r²SCAN gives tetragonal Ac$_{2}$BiTe (I4$_{1}$/amd) a volume of the unit cell (Z = 4) of 630.6 Å³.
r²SCAN+U+rVV10 gives cubic Cs$_{4}$Mn$_{3}$SnCl$_{12}$ (Im$\bar{3}$m) a volume of the conventional unit cell of 1125 Å³ and a number of atoms in the cell of 40.
r²SCAN+rVV10 predicts that tetragonal LaTi$_{2}$Ga$_{2}$ (I4/mmm) has a unit-cell volume of 211.8 Å³ and a number of atoms in the cell of 10.
r²SCAN+U predicts that cubic Cu$_{3}$MgCr$_{4}$O$_{12}$ (Im$\bar{3}$) has a unit-cell volume of 373.6 Å³ and a number of atoms in the cell of 40.
r²SCAN predicts that triclinic ZrWTa$_{2}$C$_{4}$ (P$\bar{1}$) has a volume of the conventional unit cell of 90.51 Å³ and a number of atoms in the cell of 8.
MACE-MPA-0 (machine-learned potential) predicts that hexagonal Nb$_{6}$AlSiC$_{4}$ (P$\bar{6}$m2) has a unit cell volume of 160.4 Å³, a number of atoms in the cell of 12 and a volume per atom of 13.36 Å³.
r²SCAN predicts that orthorhombic ordered In$_{0.8}$Al$_{0.2}$P (Imm2) has a cell volume V of 491.9 Å³ and a number of atoms in the cell of 20.
r²SCAN gives Rh5Al (Cmmm) a unit cell volume (Z = 2) of 164.4 Å³.